PBE0 run on Ge6TeSe2S3 in P1 (remark: doubtful: it includes the strain energy of another functional's geometry) finished: E_mix (ref. Ge6TeSe5 and Ge6TeS5, both Cm) = 1.297 meV per atom